First-principles data

At the r2SCAN+rVV10 level, the tetragonal Nb4N5(001)/hexagonal AlN(10-10) interface (remark: this method failed a lab check: work of separation) shows a work of separation of 1.89 J/m².

At the r2SCAN+rVV10 level, the hexagonal WSe2(0001)/rhombohedral CuAlO2(01-12) interface shows a work of separation of 0.46 J/m², a shortest distance across of 3.07 Å and an interface dipole of -0.11 eV.

According to r2SCAN+rVV10, Ir(111) on La-ended La2SiO5(010) (X1 oxyorthosilicate structure) (remark: this method failed a lab check: a work of adhesion's change between two substrates) has a work of separation of 1.04 J/m², a work of adhesion (at most twice the metal's surface energy) of 1.04 J/m² and a contact angle of 130 degrees.

According to r2SCAN+rVV10, the orthorhombic SrSn(010)/tetragonal MoO2(100) interface has a work of separation of 1.56 J/m², a shortest distance across of 2.32 Å and a contact potential of -3.98 eV.

At the r2SCAN+rVV10 level, the trigonal Co2AlSi2(0001)/hexagonal Si3N4(0001) interface (remark: this method failed a lab check: work of separation) shows a work of separation of 3.33 J/m².

According to r2SCAN+rVV10, I4/mcm W5Si3(110) on Fd-3m C(110) (remark: this method failed a lab check: work of separation) has a work of separation of 5.08 J/m².

At the r2SCAN+rVV10 level, the tetragonal WSi2(001)/distorted antiperovskite Ca3AsN(001) interface, coincidence cell 4 (remark: this method failed a lab check: work of separation) shows a work of separation of 1.78 J/m².

According to r2SCAN+rVV10, Rh(111)/Sr-terminated SrZrO3(010) (remark: this method failed a lab check: a work of adhesion's change between two substrates) has a work of separation of 1.18 J/m², a work of adhesion (at most twice the metal's surface energy) of 1.18 J/m² and a contact angle of 124 degrees.

According to r2SCAN+rVV10, the cubic PtAl(110)/D0a Cu3Al(100) interface has a work of separation of 3.03 J/m², a shortest distance across of 2.35 Å and a contact potential of -0.04 eV.

According to r2SCAN+rVV10, the face-centered cubic Au(111)/rhombohedral RbErO2(0001) interface (remark: this method failed a lab check: work of separation) has a work of separation of 0.547 J/m².

According to r2SCAN+rVV10, Fm-3m LaS(100) on Pm-3m SrTl(110) has a work of separation of 0.85 J/m², a shortest distance across of 2.93 Å and a contact potential of -1.18 eV.

According to r2SCAN+rVV10, the cubic CsH(111)/orthorhombic InSbS3(001) interface has a work of separation of 0.19 J/m², a shortest distance across of 3.70 Å and an interface dipole of -2.02 eV.

At the r2SCAN+rVV10 level, the orthorhombic NiGe(011)/hexagonal BeO(10-10) interface (remark: this method failed a lab check: work of separation) shows a work of separation of 0.504 J/m².

According to r2SCAN+rVV10, the cubic HfPdSn(110)/orthorhombic YAlO3(001) interface has a work of separation of 1.87 J/m², a shortest distance across of 2.03 Å and an interface dipole of 0.53 eV.

At the r2SCAN+rVV10 level, the tetragonal AlGaAs2(100) [zincblende (110)]/rhombohedral Bi2Te3(0001) interface shows a work of separation of 0.282 J/m² and a shortest distance across of 3.03 Å.

At the r2SCAN+rVV10 level, C2/c YNbO4(010) on P-3m1 CaMg2As2(0001) shows a work of separation of 0.735 J/m², a shortest distance across of 2.02 Å and an interface dipole of -0.257 eV.

According to r2SCAN+rVV10, the tetragonal Sr3SiO5(101)/tetragonal SnO2(110) interface has a work of separation of 1.69 J/m², a shortest distance across of 1.96 Å and an interface dipole of -1.85 eV.

According to r2SCAN+rVV10, the face-centered cubic Pt(100)/C15 PrPt2(100) interface, coincidence cell 2 has a work of separation of 4.14 J/m², a shortest distance across of 2.77 Å and a contact potential of 1.62 eV.

According to r2SCAN+rVV10, Pd(001)/Mo-terminated MoC(0001) has a work of separation of 5.14 J/m², a work of adhesion (at most twice the metal's surface energy) of 4.20 J/m², a contact angle of 0 degrees and a spacing of 2.09 Å.

At the r2SCAN+rVV10 level, the trigonal SrZn2As2(0001)/β-BiF3(100) interface shows a work of separation of 0.73 J/m², a shortest distance across of 2.04 Å and an interface dipole of -0.31 eV.

At the r2SCAN+rVV10 level, the Fe2P-type Pd2Si(11-21)/hexagonal Pd2Ge(11-21) interface shows a work of separation of 3.16 J/m², a shortest distance across of 2.36 Å and a contact potential of 0.126 eV.

According to r2SCAN+rVV10, P-3m1 Sc2C(0001) on P63/mmc Co(0001) has a work of separation of 4.06 J/m², a shortest distance across of 2.60 Å and a contact potential of -0.73 eV.

At the r2SCAN+rVV10 level, P63/mmc Be(0001) on P63/mmc Ru(0001) shows a work of separation of 4.88 J/m², a shortest distance across of 2.17 Å and a contact potential of 0.302 eV.

According to r2SCAN+rVV10, the fcc Cu(100)/orthorhombic SrHfO3(010) interface (remark: this method failed a lab check: work of separation) has a work of separation of 1.35 J/m².